DFT results

Calculations on melt-quenched amorphous SiYON (25.4 at.% Si, 14.3 at.% Y, 36.2 at.% O and 24.1 at.% N) with a learned potential yield a density of 3.731 g/cm³, a number density of 77.414 atoms/nm³ and a mean coordination of the cations of 4.907.